U2B2O8(SeO3) (P-1) | r2SCAN+D4 | cell volume V (Z = 4) 919.0 Å³
KBaTa2O6 (Fm-3m) | DFT-r2SCAN | cell volume V (Z = 4) 528.4 Å³
AlIn3AsSb3 (Cm) | DFT-PBEsol | cell volume V (16 atoms) 502.5 Å³
Cu2TlAlSe4 (Aem2) | MACE-MPA-0 (machine-learned potential) | cell volume V 782.4 Å³ | number of atoms in the cell 32
ScInO3 (R32) | MACE-MPA-0+D3(BJ) (machine-learned potential) | cell volume V (hexagonal axes, Z = 6) 372.4 Å³ | volume per atom 12.41 Å³
BeS (P-3m1) | r2SCAN+rVV10 | cell volume V (4 atoms) 63.24 Å³
SrRuAsF (P4/nmm) | DFT-r2SCAN | cell volume V (8 atoms) 146.7 Å³
MgZn4O5 (I-4) | rigid-ion Morse (force field) | cell volume V 234.9 Å³ | number of formula units Z 2 | volume per atom 11.75 Å³
ScS2 (C2/m) | DFT-r2SCAN | cell volume V (Z = 4) 236.1 Å³
TmFeAl (Amm2) | DFT-r2SCAN | cell volume V 425.3 Å³ | number of atoms in the cell 24
TaIr7 (Fm-3m) | GFN1-xTB (tight binding) | cell volume V 471.1 Å³ | number of atoms in the cell 32 | volume per atom 14.72 Å³
ordered NiGe0.5Si0.5 (Pmc21) | DFT (LDA) | cell volume V 97.19 Å³ | number of atoms in the cell 8
Hf5In3 (P4/mmm) | DFT-r2SCAN | cell volume V 174.7 Å³ | number of atoms in the cell 8 | volume per atom 21.84 Å³
Zn2HfGeO6 (R3) | DFT-HSE06 | cell volume V (hexagonal axes) 320.9 Å³ | number of formula units Z 3 | volume per atom 10.70 Å³
AlAsO4 (Cmmm) | DFT-PBEsol | cell volume V (Z = 2) 108.5 Å³
Ta2CuCo3Al3 (Amm2) | DFT-PBEsol | cell volume V 239.0 Å³ | number of formula units Z 2
W2NbAl5 (I4/mmm) | DFT (LDA) | cell volume V 241.0 Å³ | number of atoms in the cell 16
PtAgSn6 (R-3) | vdW-DF3-opt2 | cell volume V (hexagonal axes) 610.8 Å³ | number of atoms in the cell 24
CaCu2GaAl (I-4m2) | DFT-r2SCAN | cell volume V 175.3 Å³ | number of atoms in the cell 10
CsSeH (P21/m) | DFT-HSE06 | cell volume V 211.8 Å³ | number of atoms in the cell 6
Na2Ta4O11 (R-3c) | B3LYP | cell volume V (hexagonal axes) 1254 Å³ | number of formula units Z 6
V3W2 (C2/m) | PET-OMat-S (machine-learned potential) | cell volume V 290.4 Å³ | number of formula units Z 4 | volume per atom 14.52 Å³
La2RhGa4Ge2 (I4/mmm) | DFT-PBEsol | cell volume V (Z = 2) 370.7 Å³
TiTaAlC (P-3m1) | PET-OMat-S (machine-learned potential) | cell volume V (8 atoms) 114.3 Å³